Computed values

Compound	Symmetry	Theory	Result
ScIr₆Ga	Fm-3m	DFT (PBE)	conventional cell volume (Z = 4) 478.1 Å³; volume per atom 14.94 Å³
pyrite-type MnSe₂	-	r2SCAN0	conventional cell volume 269.3 Å³; number of formula units Z 4